According to r2SCAN shifted to the HSE06 gap, MgPt3O6 [Cmmm] has a computed absorption onset relative to the band gap of 0.19 eV, a photon energy at which the direct absorption coefficient reaches 10 μm⁻¹ of 1.74 eV, a direct optical absorption coefficient α at λ = 589 nm of 8.0 per μm and a photovoltaic efficiency limit of a 0.5 μm film from direct optical transitions of 27.5 %. At the r2SCAN shifted to the HSE06 gap + SOC level, monoclinic Ca2Bi2O2Se3 [No. 12] shows a computed absorption onset relative to the band gap of 0.12 eV, a photon energy at which the direct absorption coefficient reaches 10 μm⁻¹ of 1.70 eV and a photovoltaic efficiency limit of a 0.5 μm film from direct optical transitions of 27.5 %. At the r2SCAN+rVV10 shifted to the HSE06 gap level, monoclinic Ac4N2Te2S [No. 12] shows a computed absorption onset relative to the band gap of 0.50 eV, a photon energy at which the direct absorption coefficient reaches 10 μm⁻¹ of 3.33 eV, a direct optical absorption coefficient α at λ = 589 nm of 3.6 per μm and a photovoltaic efficiency limit of a 0.5 μm film from direct optical transitions of 17.5 %. At the r2SCAN+rVV10 shifted to the HSE06 gap level, Rb2Ca2SbP [P4mm] shows a computed absorption onset relative to the band gap of 0.14 eV, a photon energy at which the direct absorption coefficient reaches 10 μm⁻¹ of 2.73 eV, a direct optical absorption coefficient α at λ = 589 nm of 0.00 per μm and a photovoltaic efficiency limit of a 0.5 μm film from direct optical transitions of 15.4 %.